* amorphous C89H11 at 3.221 g/cm³: r2SCAN+rVV10 (remark: a learned potential made the glass; the glass is under strong stress) vibrational entropy at 300 K 0.354 k_B per atom, zero-point energy 196 meV/atom
* Y3AlSi2 in Pnma: r²SCAN energy above hull 64 meV/atom, cohesive energy 4.94 eV/atom, states at Fermi level 0.44 per eV per atom, unenhanced Sommerfeld coefficient 6.24 mJ/(mol K²), density 4.20 g/cm³
* Nd₄Sb₃ in No. 220: r2SCAN+rVV10 (remark: 4f levels left out) energy above hull 9 meV/atom, states at Fermi level 0.99 per eV per atom, unenhanced Sommerfeld coefficient 16.38 mJ/(mol K²), density 7.39 g/cm³, formation energy with spin-orbit coupling -1.272 eV/atom
* a-Si₀.₂₄₇C₀.₇₅₃:H (11 at.% H, density 2.117 g/cm³): r2SCAN+rVV10 (remark: a learned potential made the glass) vibrational entropy at 300 K 1.085 k_B per atom, zero-point energy 148 meV/atom
* AsS₂ in No. 2: r2SCAN+rVV10 vibrational entropy (50 K) 13.2 J/(mol K), vibrational entropy (100 K) 34.5 J/(mol K), vibrational entropy (200 K) 70.2 J/(mol K), vibrational entropy (298 K) 96.0 J/(mol K), vibrational entropy (600 K) 145.2 J/(mol K), vibrational entropy (1000 K) 183.0 J/(mol K)
* CeGa₆ in No. 125: r²SCAN energy above hull 0.0 meV/atom, cohesive energy 3.38 eV/atom, states at Fermi level 0.17 per eV per atom, unenhanced Sommerfeld coefficient 2.80 mJ/(mol K²), density 6.65 g/cm³; vs experimental value: density = 6.59 g/cm³ (PuGa6 type, X-ray density, X-ray diffraction)
* Zr₂MnAl in No. 123: r²SCAN energy above hull 103 meV/atom, cohesive energy 4.81 eV/atom, states at Fermi level 0.55 per eV per atom, unenhanced Sommerfeld coefficient 5.24 mJ/(mol K²), density 5.73 g/cm³
* Ni₆Cu₃Al in No. 11: r²SCAN energy above hull 68 meV/atom, cohesive energy 4.42 eV/atom, states at Fermi level 0.79 per eV per atom, unenhanced Sommerfeld coefficient 18.5 mJ/(mol K²), density 8.63 g/cm³